{"formula": "La2O3 glass", "case": "Ti_{i}, site average", "xc": "HSE06", "remark": "this method failed its lab check; a learned potential made the glass; only 1 of 5 sites gave a value", "effective correlation energy U for charge state +1 [eV]": 0.42}